Calculations on orthorhombic MnWO3F2 in Cmcm with r2SCAN+U yield an average manganese spin moment with its induced spin polarisation included of 5 μ_B.

Calculations on monoclinic CaIrGaSn in C2/m with r2SCAN yield a magnitude of the Ga quadrupole coupling constant of 37.9 MHz, a frequency of the uppermost Ga NQR line of 19.1 MHz, an electric field gradient (EFG) Vzz at tin nuclei of 16.5 ×10²¹ V/m² and an EFG asymmetry parameter η at the Sn site of 0.01.